First-principles data

1. Tm2O2Se (P63/mmc): r2SCAN ρ_calc 9.08 g cm⁻³, formation energy with respect to competing phases -68 meV atom⁻¹
2. LaLuTe3 (Cmcm): BEEF-vdW ρ_calc 6.83 g cm⁻³
3. Cs2MnF5 (P4/mmm): r2SCAN+U+rVV10 ρ_calc 4.11 g cm⁻³, formation energy with respect to competing phases -21 meV atom⁻¹
4. orthorhombic WP2: r2SCAN ρ_calc 9.20 g cm⁻³, cohesive energy 5.32 eV per atom, DOS at EF 0.18 per eV per atom [measured: density = 9.17 g/cm³ (MoP2 type)]
5. LaCoIrSi2 (I-4m2): PBE ρ_calc 8.69 g cm⁻³, formation energy with respect to competing phases 1 meV atom⁻¹, cohesive energy 6.02 eV per atom, DOS at EF 0.45 per eV per atom
6. Cs2Ag3F6 (C2/m): r2SCAN+rVV10 ρ_calc 5.88 g cm⁻³, cohesive energy 3.39 eV per atom, DOS at EF 0.097 per eV per atom
7. NbMoSe (P4/nmm): r2SCAN+D4 ρ_calc 7.99 g cm⁻³, DOS at EF 0.564 per eV per atom
8. BaAuGa3 (I4mm): r2SCAN ρ_calc 7.98 g cm⁻³, cohesive energy 3.38 eV per atom, DOS at EF 0.40 per eV per atom
9. KAuTe (Pmma): r2SCAN+rVV10 ρ_calc 6.13 g cm⁻³, cohesive energy 3.13 eV per atom
10. Cs2BiAuF6 (Fm-3m): r2SCAN+rVV10 ρ_calc 6.36 g cm⁻³, formation energy with respect to competing phases 183 meV atom⁻¹, cohesive energy 3.63 eV per atom
11. KCuTe (P63/mmc): r2SCAN+rVV10 ρ_calc 4.56 g cm⁻³, formation energy with respect to competing phases 2 meV atom⁻¹, cohesive energy 3.21 eV per atom
12. TaReOs (Ama2): PBE ρ_calc 19.41 g cm⁻³, formation energy with respect to competing phases 295 meV atom⁻¹, cohesive energy 8.11 eV per atom, DOS at EF 0.88 per eV per atom
13. LuCBr (C2/m): r2SCAN+rVV10 ρ_calc 7.38 g cm⁻³, formation energy with respect to competing phases 62 meV atom⁻¹, cohesive energy 5.83 eV per atom, DOS at EF 0.21 per eV per atom
14. NaBaSb (P-62m): r2SCAN+rVV10 ρ_calc 4.47 g cm⁻³, formation energy with respect to competing phases -80 meV atom⁻¹, cohesive energy 3.12 eV per atom
15. Os7IrB2 (P3m1): PBE ρ_calc 20.06 g cm⁻³, cohesive energy 7.92 eV per atom, DOS at EF 0.62 per eV per atom
16. RhO(OH) (P21/m): r2SCAN ρ_calc 6.02 g cm⁻³, cohesive energy 4.34 eV per atom
17. Y3Zr7Si8 (P1): r2SCAN ρ_calc 5.26 g cm⁻³, formation energy with respect to competing phases 54 meV atom⁻¹, cohesive energy 5.86 eV per atom, DOS at EF 0.57 per eV per atom
18. VIrBe2 (F-43m): r2SCAN ρ_calc 9.65 g cm⁻³, cohesive energy 5.29 eV per atom
19. K3MnO3I (P63/m): r2SCAN ρ_calc 3.02 g cm⁻³, cohesive energy 3.83 eV per atom
20. Ta2AuBe3 (P63/mmc): r2SCAN ρ_calc 12.68 g cm⁻³, cohesive energy 5.33 eV per atom, DOS at EF 0.62 per eV per atom
21. SrBiO3 (R3): r2SCAN ρ_calc 7.25 g cm⁻³, formation energy with respect to competing phases 22 meV atom⁻¹, cohesive energy 4.49 eV per atom
22. Be3Ga7AlI16 (P1): r2SCAN ρ_calc 4.16 g cm⁻³, formation energy with respect to competing phases 58 meV atom⁻¹, cohesive energy 2.53 eV per atom
23. CaMgP2O7 (C2): r2SCAN ρ_calc 3.10 g cm⁻³, formation energy with respect to competing phases 12 meV atom⁻¹, cohesive energy 5.64 eV per atom
24. HfTi2N3Cl3 (P2/c): r2SCAN+rVV10 ρ_calc 4.45 g cm⁻³, formation energy with respect to competing phases 17 meV atom⁻¹, cohesive energy 5.84 eV per atom
25. PbBiO2Cl (I4mm): r2SCAN ρ_calc 8.19 g cm⁻³, formation energy with respect to competing phases 12 meV atom⁻¹ [measured: PbBiO2Cl (perite, Cmcm): density = 8.16 g/cm³]
26. RbCu2Cl3 (Cmcm): r2SCAN+rVV10 ρ_calc 3.75 g cm⁻³, formation energy with respect to competing phases 33 meV atom⁻¹, cohesive energy 3.35 eV per atom
27. O4N3H9S2 (P1): r2SCAN ρ_calc 1.60 g cm⁻³, formation energy with respect to competing phases 146 meV atom⁻¹, cohesive energy 3.55 eV per atom
28. Rb2TlGaTe4 (C2/c): r2SCAN ρ_calc 4.87 g cm⁻³, formation energy with respect to competing phases 12 meV atom⁻¹, cohesive energy 2.70 eV per atom
29. Hf2Ni2Sn (P63/mmc): r2SCAN ρ_calc 10.78 g cm⁻³, formation energy with respect to competing phases 195 meV atom⁻¹, cohesive energy 5.47 eV per atom, DOS at EF 0.09 per eV per atom
30. Lu2SnTe4 (P4122): r2SCAN+rVV10 ρ_calc 6.98 g cm⁻³, formation energy with respect to competing phases 40 meV atom⁻¹, cohesive energy 4.38 eV per atom
31. MnBeSi (Imm2): r2SCAN ρ_calc 4.95 g cm⁻³, cohesive energy 4.04 eV per atom, DOS at EF 0.42 per eV per atom
32. TlAs4O6F (P1): rev-vdW-DF2 ρ_calc 4.73 g cm⁻³